Computed values

| crystal | space group | case | functional | remark | result |
|---|---|---|---|---|---|
| Ti$_3$Mo$_4$ | No. 139 | - | vdW-DF-cx | - | DOS within ~0.2 eV of E$_F$ 1.081 states/eV per atom |
| Fm$\bar{3}$m YSe(100) on top of F$\bar{4}$3m GaSb(110), lattice match 2 | - | - | r2SCAN+rVV10 | - | shortest interfacial contact distance 2.90 Å; potential step due to the interface dipole -1.80 eV |
| Ag$_2$Cd$_3$P$_{10}$ | No. 160 | $\mathrm{Se_{P}}$, site 9b at 0.18 0.82 0.24, in the growth that favours it most | r2SCAN with HSE06 band edges | - | defect formation energy ΔH$_D$,q (q = +1, E$_F$ = E$_V$) 0.61 eV; defect formation energy ΔH$_D$,q (q = 0, E$_F$ = E$_V$) 1.84 eV; defect formation energy ΔH$_D$,q (q = -1, E$_F$ = E$_V$) 3.16 eV |
| LiMgAs | F-43m | - | the RPA on formation and cohesion (on r2SCAN's orbitals) | from grey As | random-phase-approximation (RPA) formation energy -0.89 eV/atom |
| Cd$_2$OS | No. 36 | at 300 K | r2SCAN | - | frequency at which the normalised accumulated lattice thermal conductivity for 100 nm crystallites reaches 50% 53 cm^-1; frequency at which the normalised accumulated lattice thermal conductivity for 100 nm crystallites reaches 90% 220 cm^-1 |
| Sr3Ta6Si4O26 | P-62m | Sm on Sr's site, in the growth that favours it most | r2SCAN with HSE06 band edges | - | defect formation energy ΔH$_D$,q (q = +1, E$_F$ = E$_V$) -3.05 eV; defect formation energy ΔH$_D$,q (q = 0, E$_F$ = E$_V$) 1.65 eV |
| YScAgCu | No. 216 | (110) slab, 4.8 Å film | HSE12 | doubtful: it includes the strain energy of another functional's geometry | E$_{surf}$ 1.10 J/m² |
| Sc$_4$TiAl$_5$ | No. 123 | - | r2SCAN | - | elastic constant C$_{11}$ 100 GPa; elastic constant C$_{12}$ 84.0 GPa; elastic constant C$_{13}$ 73.4 GPa; elastic constant C$_{33}$ 113 GPa; elastic constant C$_{44}$ 97.6 GPa; elastic constant C$_{66}$ 106 GPa |